When a N-for-O substitution (N_O) in barium metagermanate (BaGeO3) in P212121 (4a site at x = 0.21, y = 0.29, z = 0.95, growth conditions giving the lowest defect formation energy) is calculated with r²SCAN with HSE06 band edges (remark: further charges may be stable), the formation energy E_f of the defect with charge +2 for a Fermi level at the top of the valence band is 0.12 eV, the formation energy E_f of the defect with charge +1 for a Fermi level at the top of the valence band is 1.25 eV, the formation energy E_f of the defect with charge 0 for a Fermi level at the top of the valence band is 2.89 eV and the formation energy E_f of the defect with charge -1 for a Fermi level at the top of the valence band is 5.20 eV.

We ran r²SCAN with HSE06 band edges on H at an interstitial site (H_i) in Sr2In2O5 in C2/m (at the defect's most favorable μ limit) and found that its formation energy E_f of the defect with charge +1 for a Fermi level at the top of the valence band is -1.54 eV, its formation energy E_f of the defect with charge 0 for a Fermi level at the top of the valence band is 1.47 eV and its formation energy E_f of the defect with charge -1 for a Fermi level at the top of the valence band is 5.00 eV.

We ran r²SCAN+rVV10 with HSE06 band edges on As on S's site in Nb2S9 in P-1 (site 2i at 0.01 0.58 0.79, in the growth that favours it most) and found that its formation energy E_f of the defect with charge -1 for a Fermi level at the top of the valence band is 1.37 eV.

We ran r²SCAN+rVV10 with HSE06 band edges on a Ba vacancy (V_Ba) in barium trisulfide (BaS3) in P-421m (at the defect's most favorable μ limit) (remark: further charges may be stable) and found that its formation energy E_f of the defect with charge 0 for a Fermi level at the top of the valence band is 2.09 eV and its formation energy E_f of the defect with charge -2 for a Fermi level at the top of the valence band is 3.18 eV.

When a La-for-Ca substitution (La_Ca) in Ca3InP3 in Pnma (4c site at fractional coordinates (0.07, 0.25, 0.1), growth optimized for forming this defect) is calculated with r²SCAN with HSE06 band edges, the formation energy E_f of the defect with charge +1 for a Fermi level at the top of the valence band is -0.47 eV, the formation energy E_f of the defect with charge 0 for a Fermi level at the top of the valence band is 1.19 eV and the formation energy E_f of the defect with charge -1 for a Fermi level at the top of the valence band is 2.92 eV.

We ran r²SCAN with HSE06 band edges on H at an interstitial site (H_i) in baddeleyite-type tantalum oxide nitride (at the defect's most favorable μ limit) and found that its formation energy E_f of the defect with charge +1 for a Fermi level at the top of the valence band is -0.64 eV and its formation energy E_f of the defect with charge -1 for a Fermi level at the top of the valence band is 4.96 eV.

We ran r²SCAN with HSE06 band edges on an O vacancy (V_O) in indium orthoniobate (InNbO4) in P2/c (Wyckoff site 4g, x = 0.24, y = 0.12, z = 0.6, growth conditions minimizing the defect's E_form) (remark: further charges may be stable) and found that its formation energy E_f of the defect with charge +2 for a Fermi level at the top of the valence band is -4.54 eV, its formation energy E_f of the defect with charge +1 for a Fermi level at the top of the valence band is -1.17 eV, its formation energy E_f of the defect with charge 0 for a Fermi level at the top of the valence band is 2.00 eV, its formation energy E_f of the defect with charge -1 for a Fermi level at the top of the valence band is 6.09 eV and its formation energy E_f of the defect with charge -2 for a Fermi level at the top of the valence band is 10.76 eV.

We ran r²SCAN+rVV10 with HSE06 band edges on a vanadium-for-Sn substitution in Ag2SnTe2Se in Cmc21 (at the defect's most favorable μ limit) and found that its formation energy E_f of the defect with charge +1 for a Fermi level at the top of the valence band is 1.06 eV, its formation energy E_f of the defect with charge 0 for a Fermi level at the top of the valence band is 0.91 eV and its formation energy E_f of the defect with charge -1 for a Fermi level at the top of the valence band is 1.40 eV.

When a Cl-on-N antisite (Cl_N) in La(CN2)Cl in P21/m (2e site (0.12, 0.25, 0.88), in equilibrium with the decomposition products of the host) is calculated with r²SCAN with HSE06 band edges (remark: further charges may be stable), the formation energy E_f of the defect with charge 0 for a Fermi level at the top of the valence band is 3.30 eV, the formation energy E_f of the defect with charge -1 for a Fermi level at the top of the valence band is 7.38 eV, the formation energy E_f of the defect with charge -2 for a Fermi level at the top of the valence band is 10.61 eV, the formation energy E_f of the defect with charge -3 for a Fermi level at the top of the valence band is 14.80 eV and the formation energy E_f of the defect with charge -4 for a Fermi level at the top of the valence band is 18.97 eV.

When Na vacancy in Na5Pr4Si4O16F in I-4 (site 2a at 0 0 0, in the growth that favours it most) is calculated with r²SCAN with HSE06 band edges (remark: further charges may be stable), the formation energy E_f of the defect with charge 0 for a Fermi level at the top of the valence band is 1.81 eV and the formation energy E_f of the defect with charge -1 for a Fermi level at the top of the valence band is 3.10 eV.

We ran r²SCAN+rVV10 with HSE06 band edges on a N-for-Te substitution (N_Te) in Rb2TbScTe4 in P2/m (2m site (0.24, 0, 0.7), most favorable growth conditions for the defect) and found that its formation energy E_f of the defect with charge +1 for a Fermi level at the top of the valence band is 3.34 eV, its formation energy E_f of the defect with charge 0 for a Fermi level at the top of the valence band is 2.72 eV and its formation energy E_f of the defect with charge -1 for a Fermi level at the top of the valence band is 2.76 eV.

When a Sc vacancy (V_Sc) in ScIn(BO3)2 in R-3 (at the defect's most favorable μ limit) is calculated with r²SCAN with HSE06 band edges, the formation energy E_f of the defect with charge +1 for a Fermi level at the top of the valence band is 6.89 eV, the formation energy E_f of the defect with charge -2 for a Fermi level at the top of the valence band is 10.27 eV and the formation energy E_f of the defect with charge -3 for a Fermi level at the top of the valence band is 12.97 eV.

We ran r²SCAN with HSE06 band edges on a Ca vacancy (V_Ca) in Ca5(BO3)3F in Cm (Wyckoff position 4b at (0.11, 0.38, 0.29), most favourable chemical potential limit for the defect) and found that its formation energy E_f of the defect with charge +2 for a Fermi level at the top of the valence band is 2.83 eV, its formation energy E_f of the defect with charge +1 for a Fermi level at the top of the valence band is 2.96 eV, its formation energy E_f of the defect with charge -1 for a Fermi level at the top of the valence band is 4.35 eV and its formation energy E_f of the defect with charge -2 for a Fermi level at the top of the valence band is 6.29 eV.

We ran r²SCAN+rVV10 with HSE06 band edges on a N vacancy (V_N) in PtN2S2 in C2/m (in equilibrium with the competing phases the host would decompose into) and found that its formation energy E_f of the defect with charge +1 for a Fermi level at the top of the valence band is 2.60 eV, its formation energy E_f of the defect with charge 0 for a Fermi level at the top of the valence band is 2.75 eV, its formation energy E_f of the defect with charge -1 for a Fermi level at the top of the valence band is 5.58 eV and its formation energy E_f of the defect with charge -2 for a Fermi level at the top of the valence band is 7.80 eV.

When a B vacancy (V_B) in Cu2AlBS4 in I-4 (at the defect's most favorable μ limit) is calculated with r²SCAN with HSE06 band edges, the formation energy E_f of the defect with charge -3 for a Fermi level at the top of the valence band is 6.44 eV.

We ran r²SCAN with HSE06 band edges on a native Se interstitial (Se_i) in roterbärite (BiCuPdSe3) (at the defect's most favorable μ limit) and found that its formation energy E_f of the defect with charge +2 for a Fermi level at the top of the valence band is 1.78 eV, its formation energy E_f of the defect with charge +1 for a Fermi level at the top of the valence band is 1.45 eV, its formation energy E_f of the defect with charge 0 for a Fermi level at the top of the valence band is 1.89 eV, its formation energy E_f of the defect with charge -1 for a Fermi level at the top of the valence band is 3.46 eV and its formation energy E_f of the defect with charge -2 for a Fermi level at the top of the valence band is 4.41 eV.

When a Si-for-P substitution (Si_P) in MgP2 in P43212 (Wyckoff position 8b at (0.2, 0.72, 0.44), most favourable chemical potential limit for the defect) is calculated with r²SCAN with HSE06 band edges, the formation energy E_f of the defect with charge +1 for a Fermi level at the top of the valence band is 1.49 eV, the formation energy E_f of the defect with charge 0 for a Fermi level at the top of the valence band is 1.90 eV and the formation energy E_f of the defect with charge -1 for a Fermi level at the top of the valence band is 3.09 eV.

When an O vacancy (V_O) in Mg5ZnO6 in C2/m (Wyckoff site 8j, x = 0.25, y = 0.17, z = 0.25, optimal growth conditions for forming the defect) is calculated with r²SCAN with HSE06 band edges (remark: further charges may be stable), the formation energy E_f of the defect with charge +2 for a Fermi level at the top of the valence band is -2.48 eV, the formation energy E_f of the defect with charge +1 for a Fermi level at the top of the valence band is 0.05 eV and the formation energy E_f of the defect with charge 0 for a Fermi level at the top of the valence band is 3.27 eV.

We ran r²SCAN with HSE06 band edges on an O vacancy (V_O) in pyrope (Mg3Al2Si3O12) (at the defect's most favorable μ limit) (remark: further charges may be stable) and found that its formation energy E_f of the defect with charge +2 for a Fermi level at the top of the valence band is -5.99 eV, its formation energy E_f of the defect with charge +1 for a Fermi level at the top of the valence band is -1.87 eV and its formation energy E_f of the defect with charge 0 for a Fermi level at the top of the valence band is 1.78 eV.

When an O-for-N substitution (O_N) in C11H10Cu2I2N2S in P-1 (2i, frac. coords. 0.13 0.42 0.38, atomic μ fixed by the host's decomposition phases) is calculated with r²SCAN+rVV10 with HSE06 band edges (remark: further charges may be stable), the formation energy E_f of the defect with charge 0 for a Fermi level at the top of the valence band is 1.78 eV and the formation energy E_f of the defect with charge -1 for a Fermi level at the top of the valence band is 4.48 eV.

When a Se vacancy (V_Se) in ordered SiSe1.5S0.5 in Cm (2a site at x = 0.12, y = 0, z = 0.35, growth conditions giving the lowest defect formation energy) is calculated with r²SCAN+rVV10 with HSE06 band edges, the formation energy E_f of the defect with charge 0 for a Fermi level at the top of the valence band is 1.49 eV, the formation energy E_f of the defect with charge -1 for a Fermi level at the top of the valence band is 4.21 eV and the formation energy E_f of the defect with charge -2 for a Fermi level at the top of the valence band is 7.61 eV.

We ran r²SCAN+rVV10 with HSE06 band edges on Se on As's site in GeSi2As3 in C2/m (site 4i at 0.04 0 0.33, in the growth that favours it most) and found that its formation energy E_f of the defect with charge +1 for a Fermi level at the top of the valence band is 0.23 eV, its formation energy E_f of the defect with charge 0 for a Fermi level at the top of the valence band is 1.24 eV and its formation energy E_f of the defect with charge -1 for a Fermi level at the top of the valence band is 2.37 eV.

When Br on Se's site in Ra2SrSe3 in P-3m1 (site 1b at 0 0 0.5, in the growth that favours it most) is calculated with r²SCAN+rVV10 with HSE06 band edges, the formation energy E_f of the defect with charge +1 for a Fermi level at the top of the valence band is -2.76 eV and the formation energy E_f of the defect with charge 0 for a Fermi level at the top of the valence band is 0.15 eV.

We ran r²SCAN+rVV10 with HSE06 band edges on Sb on Te's site in Sn2TeSe6 in C2/m (in the growth that favours it most) and found that its formation energy E_f of the defect with charge +1 for a Fermi level at the top of the valence band is 0.18 eV, its formation energy E_f of the defect with charge 0 for a Fermi level at the top of the valence band is 0.29 eV and its formation energy E_f of the defect with charge -1 for a Fermi level at the top of the valence band is 0.51 eV.